- AgICl (space group C2/m): r2SCAN+rVV10 states at the Fermi level per eV per atom of its element (Ag 4d) 0.10, states at the Fermi level per eV per atom of its element (I 5p) 0.26, states at the Fermi level per eV per atom of its element (Cl 3p) 0.098
- Ca2In4Sn3 (space group C2/m): r²SCAN states at the Fermi level per eV per atom of its element (Ca 3d) 0.45, states at the Fermi level per eV per atom of its element (In 5s) 0.10, states at the Fermi level per eV per atom of its element (In 5p) 0.38, states at the Fermi level per eV per atom of its element (Sn 5s) 0.059, states at the Fermi level per eV per atom of its element (Sn 5p) 0.46
- La3Rh8Pt (space group R-3m): r²SCAN states at the Fermi level per eV per atom of its element (La 5d) 0.32, states at the Fermi level per eV per atom of its element (La 4f) 0.052, states at the Fermi level per eV per atom of its element (Rh 4d) 0.96, states at the Fermi level per eV per atom of its element (Pt 5d) 0.46
- Sr2Pd3GaSn4 (space group P-4m2): r²SCAN states at the Fermi level per eV per atom of its element (Sr 4d) 0.35, states at the Fermi level per eV per atom of its element (Pd 4d) 0.23, states at the Fermi level per eV per atom of its element (Ga 4s) 0.066, states at the Fermi level per eV per atom of its element (Ga 4p) 0.20, states at the Fermi level per eV per atom of its element (Sn 5s) 0.057, states at the Fermi level per eV per atom of its element (Sn 5p) 0.44
- YZrZn17 (space group R3m): r²SCAN states at the Fermi level per eV per atom of its element (Y 4d) 0.59, states at the Fermi level per eV per atom of its element (Zr 4d) 0.74, states at the Fermi level per eV per atom of its element (Zn 3d) 0.005
- Zr2Pd2Cu2InGa (space group P-4m2): r²SCAN states at the Fermi level per eV per atom of its element (Ga 4p) 0.28
- La2AgZn4Si3 (space group P-4m2): r²SCAN states at the Fermi level per eV per atom of its element (La 5d) 0.53, states at the Fermi level per eV per atom of its element (La 4f) 0.068, states at the Fermi level per eV per atom of its element (Ag 4d) 0.040, states at the Fermi level per eV per atom of its element (Zn 3d) 0.008, states at the Fermi level per eV per atom of its element (Si 3p) 0.15
- CaZn (space group Cmcm): r²SCAN states at the Fermi level per eV per atom of its element (Ca 3d) 0.74, states at the Fermi level per eV per atom of its element (Zn 3d) 0.005
- LaCoNb2N4 (space group Cmcm): r²SCAN states at the Fermi level per eV per atom of its element (La 5d) 0.045, states at the Fermi level per eV per atom of its element (La 4f) 0.030, states at the Fermi level per eV per atom of its element (Co 3d) 0.51, states at the Fermi level per eV per atom of its element (Nb 4d) 0.24, states at the Fermi level per eV per atom of its element (N 2p) 0.058
- Ba3PtAu2 (space group Cmmm): r²SCAN states at the Fermi level per eV per atom of its element (Ba 5d) 0.72, states at the Fermi level per eV per atom of its element (Pt 5d) 0.12, states at the Fermi level per eV per atom of its element (Au 5d) 0.036
- Sr8In2Ge (space group C2/m): r²SCAN states at the Fermi level per eV per atom of its element (Sr 4d) 0.33, states at the Fermi level per eV per atom of its element (In 5s) 0.016, states at the Fermi level per eV per atom of its element (In 5p) 0.18, states at the Fermi level per eV per atom of its element (Ge 4s) 0.017, states at the Fermi level per eV per atom of its element (Ge 4p) 0.17
- Zr2Al (space group Cmcm): r²SCAN states at the Fermi level per eV per atom of its element (Zr 4d) 1.00, states at the Fermi level per eV per atom of its element (Al 3p) 0.29